DFT results

Within r²SCAN+rVV10, the LiTaO₃(112̄0)/Ta(110) interface is found to have a spacing of 1.30 Å. Within r²SCAN+rVV10, the V-terminated V₃Si(001)/Ir(111) interface is found to have a spacing of 1.68 Å.